Simulation summary

According to r2SCAN+DMFT at 600 K with no U on the anions and a fixed double counting, Fe3GaAsTe3 (space group P-3m1) (double counting: fixed, bands: r2scan, kelvin: 600, wavelength: 5000) has an E_g from paramagnetic DMFT optics of 0.0 eV, a reflectivity at 5000 nm (DMFT) of 71 %, an α(5000 nm) from DMFT of 15.7 per μm, a DMFT optical spectral weight below 0.5 eV relative to band theory of 77 %, a solar absorptance α_s of a planar surface (DMFT) of 57 % and a daylight transmittance of a 10 nm film of the metal from dynamical mean-field theory of 41 %.